DFT results

[vdW-DF3-opt1] NbTa₃W₄ [No. 123]: average volume per atom = 16.6 Å^3/atom
[DFT (PBEsol)] AgAlNiZr [No. 164]: resistivity ρ at 300 K = 36.4 μΩ cm